formula; space group; theory; S at 298.15 K [J/(mol K)]
Ga₂BP₃; P3m1; GGA-PBEsol; 129.60